amorphous C81H19 at 2.819 g/cm³ / r2SCAN+rVV10 (remark: a learned potential made the glass; the glass is under strong stress) / vibrational entropy at room temperature: 0.421 k_B per atom / zero-point energy: 204 meV per atom
N-H-Si glass (31 at.% H and 30 at.% Si, balance N, density 2.412 g/cm³) / r2SCAN+rVV10 (remark: a learned potential made the glass) / vibrational entropy at room temperature: 1.117 k_B per atom / zero-point energy: 159 meV per atom
amorphous Si75Ca25 oxynitride with 18% N / r2SCAN+rVV10 (remark: a learned potential made the glass) / vibrational entropy at room temperature: 1.78 k_B per atom / zero-point energy: 96.6 meV per atom
Al0.61Nb0.39O1.89 glass / r2SCAN+rVV10 (remark: a learned potential made the glass) / vibrational entropy at room temperature: 1.88 k_B per atom / zero-point energy: 82.8 meV per atom
Hf0.53Zr0.47Ox glass / r2SCAN+rVV10 (remark: a learned potential made the glass) / vibrational entropy at room temperature: 2.36 k_B per atom / zero-point energy: 67.8 meV per atom
B0.73N0.27 glass (density 2.450 g/cm³) / r2SCAN+rVV10 (remark: a learned potential made the glass) / vibrational entropy at room temperature: 0.830 k_B per atom / zero-point energy: 132 meV per atom
amorphous Ge40Te43S17 / r2SCAN+rVV10 (remark: a learned potential made the glass) / vibrational entropy at room temperature: 5.06 k_B per atom / zero-point energy: 25.8 meV per atom
P0.15Te0.5S0.35 glass / r2SCAN+rVV10 (remark: a learned potential made the glass) / vibrational entropy at room temperature: 4.86 k_B per atom / zero-point energy: 32.4 meV per atom
amorphous Zn57Sn43 oxide / r2SCAN+rVV10 (remark: a learned potential made the glass) / vibrational entropy at room temperature: 2.59 k_B per atom / zero-point energy: 63.3 meV per atom
glassy Cu0.74Y0.26 / r²SCAN (remark: a learned potential made the glass) / vibrational entropy at room temperature: 4.61 k_B per atom / zero-point energy: 25.7 meV per atom
La0.53Al0.41Zr0.06O1.53 glass / r2SCAN+rVV10 (remark: a learned potential made the glass) / vibrational entropy at room temperature: 2.53 k_B per atom / zero-point energy: 67.1 meV per atom
C-H-Si glass (26 at.% H and 8 at.% Si, balance C, density 2.274 g/cm³) / r2SCAN+rVV10 (remark: a learned potential made the glass) / vibrational entropy at room temperature: 0.717 k_B per atom / zero-point energy: 193 meV per atom
Si0.19Sb0.43Te0.1Se0.28 glass / r2SCAN+rVV10 (remark: a learned potential made the glass) / vibrational entropy at room temperature: 4.97 k_B per atom / zero-point energy: 28.5 meV per atom
Ge0.44Sb0.14Te0.13Se0.29 glass / r2SCAN+rVV10 (remark: a learned potential made the glass) / vibrational entropy at room temperature: 5.03 k_B per atom / zero-point energy: 24.7 meV per atom
Sn0.75Ga0.13Zn0.12O1.815 glass / r2SCAN+rVV10 (remark: a learned potential made the glass) / vibrational entropy at room temperature: 2.39 k_B per atom / zero-point energy: 68.3 meV per atom
Al0.36Ge0.3Zr0.19La0.15O1.745 glass / r2SCAN+rVV10 (remark: a learned potential made the glass) / vibrational entropy at room temperature: 2.14 k_B per atom / zero-point energy: 76.9 meV per atom